Calculated properties

formula	symmetry	theory	remark	net magnetic moment [μB/formula unit]
Cr3Ir	Pm-3n	r²SCAN0	in its own antiferromagnetic order	0.00
B1 RbH	-	hybrid DFT (HSE06)	-	0.00
MnCoGa2	P4/mmm	DFT (r2SCAN)	-	2.58
LiRaF3	Pm-3m	r²SCAN0	-	0.00
CuTi2O5	C2/c	DFT (r2SCAN)	-	0.00
NiCo3	P4/nmm	WC	-	5.43
Ca2P2S6	P21/c	DFT (r2SCAN)	-	0.00
MoRu	Pm-3m	DFT-LDA	doubtful	0.00
Mn15FeV4N20	P4/m	DFT (r2SCAN)	-	8.03
SrCaWO5	P212121	DFT (r2SCAN)	-	0.00
FeOF	P31m	hybrid DFT (HSE06)	-	1.67
K2ThP2	P-3m1	DFT (r2SCAN)	-	0.00